cubic MnTi3N4 (space group No. 221), partner: MgO(001)
functional: a learned potential, on a structure that it relaxed and DFT didn't
adhesion energy per unit area on MgO(001) from a machine-learned interatomic potential (geometry optimized with the same potential, not DFT): 2.25 J/m2
ratio of work of adhesion to work of cohesion for the interface with MgO(001) (relaxed and evaluated with a machine-learning interatomic potential, without DFT relaxation): 0.78